Simulation summary

We ran hybrid DFT (HSE06) on the Ti–Sc complex (TiHf–ScHf) in hafnium zirconate (HfZrO₄) (Pc, #7) (alloy with ordered site occupancy) (remark: the host may rearrange around Sc_Hf–Ti_Hf(+2); the host may rearrange around Sc_Hf(+1); the host may rearrange around Ti_Hf(+2)) and found that its binding energy (Fermi level at the host's own trapped hole's level, positive = bound) is -0.06 eV.